{"compound": "Cr2TiO5", "space_group": "C2/c", "method": "r2SCAN meta-GGA", "mass per unit volume [g/cc]": 4.76, "energy relative to the most stable decomposition products [meV/atom]": 53, "E_coh [eV per atom]": 5.95}
{"compound": "Na6UMg2P", "space_group": "Pmmn", "method": "r2SCAN meta-GGA", "mass per unit volume [g/cc]": 2.30, "energy relative to the most stable decomposition products [meV/atom]": 108, "E_coh [eV per atom]": 2.03, "Fermi-level density of states [per eV per atom]": 0.52}